crystal	symmetry	functional	remark	alloy formation enthalpy from the P2/c parent compounds AuAgGe₄P₄ and AuCuGe₄P₄ [meV/atom]
Au2CuAgGe8P8	P2	LDA	doubtful: it includes the strain energy of another functional's geometry	0.809